Calculated properties

| compound | space group | functional | N(EF) with SOC [per eV per atom] |
|---|---|---|---|
| BaAu3Ga2 | Cmcm | r2SCAN | 0.46 |